Formula	Symmetry	Method	Result
MgZn2SeTe2	Imm2	PET-OMAD-S+D3(BJ) (machine-learned potential)	conventional cell volume (12 atoms) 318.6 Å³
BaLa2F8	C2/m	DFT (r2SCAN)	conventional cell volume (22 atoms) 359.0 Å³
Ba2Sr2ZnAu	P-4m2	MACE-MPA-0 (machine-learned potential)	conventional cell volume 255.4 Å³; number of formula units Z 1
Fe3Pb2	R-3m	EAM (force field)	conventional cell volume (hexagonal axes) 557.2 Å³; number of atoms in the cell 30; volume per atom 18.57 Å³
Hg2Zn2(SO4)3	C2/c	DFT (r2SCAN)	conventional cell volume (Z = 4) 1041 Å³
Rb6Er8O12(O2)3	P-1	r²SCAN0	conventional cell volume 1091 Å³; number of formula units Z 2
Zr2GaS4	P2/m	hybrid DFT (HSE06)	conventional cell volume (Z = 1) 169.1 Å³; volume per atom 24.16 Å³
Fe3Ga2SiGe3	Cmcm	DFT (r2SCAN)	conventional cell volume 475.1 Å³; number of atoms in the cell 36
Cs3Ag3Bi2	P-6m2	DFT (PBE)	conventional cell volume (Z = 1) 349.7 Å³
Lu2Pt2BiSb	I-42d	r²SCAN+rVV10	conventional cell volume (Z = 4) 556.3 Å³
AuSbTeSe	P3m1	r²SCAN+rVV10	conventional cell volume 112.3 Å³; number of atoms in the cell 4
Ti3Rh2Ir	P4/mmm	DFT (r2SCAN)	conventional cell volume (Z = 1) 88.68 Å³